CeO2(110) (Fm-3m) covered by GaAs(110) (F-43m)
functional: r2SCAN+rVV10
work of separation: 1.31 J m-2
minimum interfacial distance: 1.89 angstrom
interfacial dipole energy: 1.62 eV